Simulation summary

According to r²SCAN, TaRh₃ on Si(100) has an interfacial energy per unit area (γ_int) of -0.25 J/m^2.

At the r²SCAN level, rhombohedral Zn₇Sr₂ in #166 shows a C11 of 83.8 GPa, a C12 of 39.4 GPa, a C13 of 36.8 GPa, a C33 of 104 GPa, a C44 of 34.0 GPa and a C14 of -1.6 GPa.

According to r2SCAN+rVV10 with HSE06 band edges, R-3m RbTmS2(10-14) on R-3 ZnSnF6(01-12) (remark: 4f levels left out) has a VBO (RbTmS₂ − ZnSnF₆) of 5.35 eV and a CBO (RbTmS₂ − ZnSnF₆) of 2.20 eV.

According to LDA, hexagonal AuSrAs in #194 has an atomic volume of 23.4 A^3/atom.

At the r2SCAN+rVV10 level, monoclinic PbBaSiS₄ in #11 shows a conduction-band effective mass of 0.48 m_0.

At the r²SCAN level, Rb2ZnGe2O6 in C2221 shows a Vzz(Rb) of 4.93 ×10²¹ V/m², an electric field gradient asymmetry η at the rubidium nucleus of 0.56, a Rb NQCC (absolute value) of 15.9 MHz, a frequency of the uppermost Rb NQR line of 8.35 MHz, a Vzz(Zn) of 2.63 ×10²¹ V/m² and an electric field gradient asymmetry η at the zinc nucleus of 0.38.

At the r²SCAN level, monoclinic W₂TaCN₂ in #8 shows an EPC constant λ of 0.506 and an electron mean free path λ (300 K) of 6.582 nm.

According to r2SCAN + spin-orbit coupling, positive charge carriers (holes) in hexagonal NbNaSe₂ in #194 (remark: The undoped crystal's own electrons and holes change the coefficient by 10 μV/K or more up to 10¹⁸ per cm³ at 600 K and up to 10¹⁹ at 900 K, and the second set's often at heavier doping and lower temperature too. Those values hang on the gap, and on giving electrons and holes the same relaxation time. r2SCAN usually makes a gap too narrow. HSE06 gives these bands a gap of 0.97 eV) has a thermoelectric power (TEP) at 900 K with doping of 1e+19 per cubic centimetre of 356 uV/K, a thermoelectric power (TEP) at 900 K with doping of 1e+20 per cubic centimetre of 260 uV/K and a thermoelectric power (TEP) at 900 K with doping of 1e+21 per cubic centimetre of 125 uV/K.